Calculated properties

Sn1 Te1 (R3m, rhombohedral) by r2SCAN+rVV10 -> isochoric heat capacity CV at T = 50 K 32.8 J/(mol K), isochoric heat capacity CV at T = 100 K 44.6 J/(mol K), isochoric heat capacity CV at T = 200 K 48.4 J/(mol K), isochoric heat capacity CV at T = 298 K 49.2 J/(mol K), isochoric heat capacity CV at T = 600 K 49.8 J/(mol K), isochoric heat capacity CV at T = 1000 K 49.8 J/(mol K); vs experiment: Sn1 Te1 (Fm-3m): heat capacity 51.5 J/(mol K) (298.15 K)
F5 Sb1 (C2/c, monoclinic) by r2SCAN+rVV10 -> isochoric heat capacity CV at T = 50 K 30.6 J/(mol K), isochoric heat capacity CV at T = 100 K 63.6 J/(mol K), isochoric heat capacity CV at T = 200 K 100.2 J/(mol K), isochoric heat capacity CV at T = 298 K 119.4 J/(mol K), isochoric heat capacity CV at T = 600 K 139.8 J/(mol K), isochoric heat capacity CV at T = 1000 K 145.8 J/(mol K)
ScNbPd2Sn2 (Pmn21) by DFT-r2SCAN -> isochoric heat capacity CV at T = 50 K 40.8 J/(mol K), isochoric heat capacity CV at T = 100 K 96.6 J/(mol K), isochoric heat capacity CV at T = 200 K 132.6 J/(mol K), isochoric heat capacity CV at T = 298 K 141.6 J/(mol K), isochoric heat capacity CV at T = 600 K 147.6 J/(mol K), isochoric heat capacity CV at T = 1000 K 148.8 J/(mol K)
Cr1 Mo1 S4 (P-6m2, hexagonal) by r2SCAN+rVV10 -> isochoric heat capacity CV at T = 50 K 14.4 J/(mol K), isochoric heat capacity CV at T = 100 K 50.4 J/(mol K), isochoric heat capacity CV at T = 200 K 104.4 J/(mol K), isochoric heat capacity CV at T = 298 K 126.0 J/(mol K), isochoric heat capacity CV at T = 600 K 143.4 J/(mol K), isochoric heat capacity CV at T = 1000 K 147.0 J/(mol K)
TaBO4 (I41/amd) by DFT-r2SCAN -> isochoric heat capacity CV at T = 50 K 6.0 J/(mol K), isochoric heat capacity CV at T = 100 K 24.6 J/(mol K), isochoric heat capacity CV at T = 200 K 61.2 J/(mol K), isochoric heat capacity CV at T = 298 K 88.8 J/(mol K), isochoric heat capacity CV at T = 600 K 127.2 J/(mol K), isochoric heat capacity CV at T = 1000 K 140.4 J/(mol K)
Ba2Fe2O5 (Imma) by r2SCAN+U -> isochoric heat capacity CV at T = 50 K 39.6 J/(mol K), isochoric heat capacity CV at T = 100 K 97.2 J/(mol K), isochoric heat capacity CV at T = 200 K 161.1 J/(mol K), isochoric heat capacity CV at T = 298 K 188.1 J/(mol K), isochoric heat capacity CV at T = 600 K 213.3 J/(mol K), isochoric heat capacity CV at T = 1000 K 220.5 J/(mol K)
Ca3 Cl2 Ge1 O4 (Pnma, orthorhombic) by DFT-r2SCAN -> isochoric heat capacity CV at T = 50 K 45 J/(mol K), isochoric heat capacity CV at T = 100 K 109 J/(mol K), isochoric heat capacity CV at T = 200 K 176 J/(mol K), isochoric heat capacity CV at T = 298 K 206 J/(mol K), isochoric heat capacity CV at T = 600 K 236 J/(mol K), isochoric heat capacity CV at T = 1000 K 244 J/(mol K)
Al9 Fe2 (P21/c, monoclinic) by DFT-r2SCAN -> isochoric heat capacity CV at T = 50 K 35 J/(mol K), isochoric heat capacity CV at T = 100 K 117 J/(mol K), isochoric heat capacity CV at T = 200 K 209 J/(mol K), isochoric heat capacity CV at T = 298 K 241 J/(mol K), isochoric heat capacity CV at T = 600 K 265 J/(mol K), isochoric heat capacity CV at T = 1000 K 271 J/(mol K)